Calculated properties

Calculations on PaNdC2 (space group R-3m) with DFT-HSE06 yield a ΔEf of -0.37 eV/atom.
With DFT-r2SCAN, we obtain for NbO(AsO4) (space group Pna21) a ΔEf of -2.10 eV/atom.